First-principles data

HgAgKSe2 (C2/m, No. 12) was studied in r²SCAN+rVV10 shifted to the HSE06 gap, where its refractive index at 589 nm (at 26° from c) equals 2.43, its refractive index at 589 nm (at 36° from a) equals 2.96 and its refractive index at 589 nm (along b) equals 3.15.
Within r²SCAN+U, Na3Mn2SbO6 (C2/m) is found to have a mean phonon frequency (Na) of 213 cm-1, a mean phonon frequency (Mn) of 192 cm-1, a mean phonon frequency (Sb) of 233 cm-1 and a mean phonon frequency (O) of 410 cm-1.